Calculated properties

tetragonal Ni2RuRh [I-4m2] was studied in DFT-r2SCAN, where its PDOS(E_F) of nickel 3d orbitals per eV per atom of Ni equals 0.89, its PDOS(E_F) of ruthenium 4d orbitals per eV per atom of Ru equals 1.15 and its PDOS(E_F) of rhodium 4d orbitals per eV per atom of Rh equals 0.74.
Within DFT-r2SCAN, tetragonal Ta4NbGeB2 [I4/mcm] is found to have a PDOS(E_F) of tantalum 5d orbitals per eV per atom of Ta of 0.43, a PDOS(E_F) of niobium 4d orbitals per eV per atom of Nb of 0.23, a PDOS(E_F) of germanium 4s orbitals per eV per atom of Ge of 0.010, a PDOS(E_F) of germanium 4p orbitals per eV per atom of Ge of 0.044 and a PDOS(E_F) of boron 2p orbitals per eV per atom of B of 0.070.
tetragonal Ba2CuTe2F2 [P-4m2] was studied in r²SCAN+rVV10, where its PDOS(E_F) of barium 5d orbitals per eV per atom of Ba equals 0.12, its PDOS(E_F) of copper 3d orbitals per eV per atom of Cu equals 0.67, its PDOS(E_F) of tellurium 5s orbitals per eV per atom of Te equals 0.029, its PDOS(E_F) of tellurium 5p orbitals per eV per atom of Te equals 1.30 and its PDOS(E_F) of fluorine 2p orbitals per eV per atom of F equals 0.019.
Within DFT-r2SCAN, monoclinic V2Pd8Ga [C2/m] is found to have a PDOS(E_F) of vanadium 3d orbitals per eV per atom of V of 1.74, a PDOS(E_F) of palladium 4d orbitals per eV per atom of Pd of 0.40, a PDOS(E_F) of gallium 4s orbitals per eV per atom of Ga of 0.10 and a PDOS(E_F) of gallium 4p orbitals per eV per atom of Ga of 0.32.
Within DFT-r2SCAN, trigonal Sc3PdPt2 [P-3m1] is found to have a PDOS(E_F) of scandium 3d orbitals per eV per atom of Sc of 0.55, a PDOS(E_F) of palladium 4d orbitals per eV per atom of Pd of 0.24 and a PDOS(E_F) of platinum 5d orbitals per eV per atom of Pt of 0.21.
Within DFT-r2SCAN, Sr5Pt2Au2 [Cmce] is found to have a PDOS(E_F) of strontium 4d orbitals per eV per atom of Sr of 0.42, a PDOS(E_F) of platinum 5d orbitals per eV per atom of Pt of 0.12 and a PDOS(E_F) of gold 5d orbitals per eV per atom of Au of 0.022.
Within DFT-r2SCAN, Sr2Au6GaSi [R-3m] is found to have a PDOS(E_F) of strontium 4d orbitals per eV per atom of Sr of 0.41, a PDOS(E_F) of gold 5d orbitals per eV per atom of Au of 0.061, a PDOS(E_F) of gallium 4s orbitals per eV per atom of Ga of 0.069, a PDOS(E_F) of gallium 4p orbitals per eV per atom of Ga of 0.29 and a PDOS(E_F) of silicon 3p orbitals per eV per atom of Si of 0.30.
Within DFT-r2SCAN, CaMg4In5 [P4/mmm] is found to have a PDOS(E_F) of calcium 3d orbitals per eV per atom of Ca of 0.29, a PDOS(E_F) of indium 5s orbitals per eV per atom of In of 0.096 and a PDOS(E_F) of indium 5p orbitals per eV per atom of In of 0.43.
Within DFT-r2SCAN, monoclinic WMo2 [C2/m] is found to have a PDOS(E_F) of tungsten 5d orbitals per eV per atom of W of 0.37 and a PDOS(E_F) of molybdenum 4d orbitals per eV per atom of Mo of 0.45.
tetragonal Co2NiCuN [P4/mmm] was studied in DFT-r2SCAN, where its PDOS(E_F) of cobalt 3d orbitals per eV per atom of Co equals 0.94, its PDOS(E_F) of nickel 3d orbitals per eV per atom of Ni equals 0.70, its PDOS(E_F) of copper 3d orbitals per eV per atom of Cu equals 0.15 and its PDOS(E_F) of nitrogen 2p orbitals per eV per atom of N equals 0.16.
Within DFT-r2SCAN, rhombohedral La3Fe7Ga2 [R-3m] is found to have a PDOS(E_F) of lanthanum 5d orbitals per eV per atom of La of 0.48, a PDOS(E_F) of lanthanum 4f orbitals per eV per atom of La of 0.072, a PDOS(E_F) of iron 3d orbitals per eV per atom of Fe of 0.58, a PDOS(E_F) of gallium 4s orbitals per eV per atom of Ga of 0.025 and a PDOS(E_F) of gallium 4p orbitals per eV per atom of Ga of 0.19.
cubic LaYRh4 [F-43m] was studied in DFT-r2SCAN, where its PDOS(E_F) of lanthanum 5d orbitals per eV per atom of La equals 0.38, its PDOS(E_F) of lanthanum 4f orbitals per eV per atom of La equals 0.031, its PDOS(E_F) of yttrium 4d orbitals per eV per atom of Y equals 0.18 and its PDOS(E_F) of rhodium 4d orbitals per eV per atom of Rh equals 0.46.
orthorhombic Sc5Ga6Al [Immm] was studied in DFT-r2SCAN, where its PDOS(E_F) of scandium 3d orbitals per eV per atom of Sc equals 0.70, its PDOS(E_F) of gallium 4s orbitals per eV per atom of Ga equals 0.031, its PDOS(E_F) of gallium 4p orbitals per eV per atom of Ga equals 0.24 and its PDOS(E_F) of aluminum 3p orbitals per eV per atom of Al equals 0.18.
Ba2LaRhO6 [C2/m] was studied in DFT-r2SCAN, where its PDOS(E_F) of barium 5d orbitals per eV per atom of Ba equals 0.073, its PDOS(E_F) of lanthanum 5d orbitals per eV per atom of La equals 0.11, its PDOS(E_F) of lanthanum 4f orbitals per eV per atom of La equals 0.041, its PDOS(E_F) of rhodium 4d orbitals per eV per atom of Rh equals 2.01 and its PDOS(E_F) of oxygen 2p orbitals per eV per atom of O equals 0.24.
Within DFT-r2SCAN, orthorhombic Sc2AuGa3 [Pmm2] is found to have a PDOS(E_F) of scandium 3d orbitals per eV per atom of Sc of 0.95, a PDOS(E_F) of gold 5d orbitals per eV per atom of Au of 0.099, a PDOS(E_F) of gallium 4s orbitals per eV per atom of Ga of 0.029 and a PDOS(E_F) of gallium 4p orbitals per eV per atom of Ga of 0.24.
Within DFT-r2SCAN, tetragonal PuRh2Si2 [I4/mmm] is found to have a PDOS(E_F) of plutonium 6d orbitals per eV per atom of Pu of 0.40, a PDOS(E_F) of plutonium 5f orbitals per eV per atom of Pu of 1.37, a PDOS(E_F) of rhodium 4d orbitals per eV per atom of Rh of 0.19 and a PDOS(E_F) of silicon 3p orbitals per eV per atom of Si of 0.14.
RbAg3Br6 [P1] was studied in r²SCAN+rVV10, where its PDOS(E_F) of silver 4d orbitals per eV per atom of Ag equals 0.13 and its PDOS(E_F) of bromine 4p orbitals per eV per atom of Br equals 0.17.
monoclinic CaW3O9 [P21/m] was studied in r²SCAN+U, where its PDOS(E_F) of calcium 3d orbitals per eV per atom of Ca equals 0.007, its PDOS(E_F) of tungsten 5d orbitals per eV per atom of W equals 0.33 and its PDOS(E_F) of oxygen 2p orbitals per eV per atom of O equals 0.044.
Within DFT-r2SCAN, orthorhombic Ti6ZnC4 [Cmcm] is found to have a PDOS(E_F) of titanium 3d orbitals per eV per atom of Ti of 0.54, a PDOS(E_F) of zinc 3d orbitals per eV per atom of Zn of 0.027 and a PDOS(E_F) of carbon 2p orbitals per eV per atom of C of 0.061.
monoclinic Sc2CoGa2 [C2/m] was studied in DFT-r2SCAN, where its PDOS(E_F) of scandium 3d orbitals per eV per atom of Sc equals 0.55, its PDOS(E_F) of cobalt 3d orbitals per eV per atom of Co equals 0.69, its PDOS(E_F) of gallium 4s orbitals per eV per atom of Ga equals 0.020 and its PDOS(E_F) of gallium 4p orbitals per eV per atom of Ga equals 0.32.
Within DFT-r2SCAN, Y12Co5Al [Immm] is found to have a PDOS(E_F) of yttrium 4d orbitals per eV per atom of Y of 0.60, a PDOS(E_F) of cobalt 3d orbitals per eV per atom of Co of 0.44 and a PDOS(E_F) of aluminum 3p orbitals per eV per atom of Al of 0.40.
Within DFT-r2SCAN, orthorhombic BaPF [Cmcm] is found to have a PDOS(E_F) of barium 5d orbitals per eV per atom of Ba of 0.11, a PDOS(E_F) of phosphorus 3p orbitals per eV per atom of P of 0.39 and a PDOS(E_F) of fluorine 2p orbitals per eV per atom of F of 0.007.
Within DFT-r2SCAN, Pt2Cu5Ge [Pbam] is found to have a PDOS(E_F) of platinum 5d orbitals per eV per atom of Pt of 0.36, a PDOS(E_F) of copper 3d orbitals per eV per atom of Cu of 0.13, a PDOS(E_F) of germanium 4s orbitals per eV per atom of Ge of 0.093 and a PDOS(E_F) of germanium 4p orbitals per eV per atom of Ge of 0.50.
Within DFT-r2SCAN, tetragonal Mg2AuSn [P4/mmm] is found to have a PDOS(E_F) of gold 5d orbitals per eV per atom of Au of 0.044, a PDOS(E_F) of tin 5s orbitals per eV per atom of Sn of 0.089 and a PDOS(E_F) of tin 5p orbitals per eV per atom of Sn of 0.44.